Simulation summary

[r²SCAN] Rh₆CuAl₅ in Cmmm: unit cell volume = 314.1 Å³, number of formula units Z = 2
[r²SCAN] Pd₂HfO₆ in C2/m: unit cell volume (18 atoms) = 213.1 Å³, volume per atom = 11.84 Å³
[AM05] Cs₂AgTaS₄ in Fddd: unit cell volume = 2102 Å³, number of formula units Z = 8
[r2SCAN+U] Y₂MnO₄(AsO₄) in I-4m2: unit cell volume = 314.2 Å³, number of atoms in the cell = 24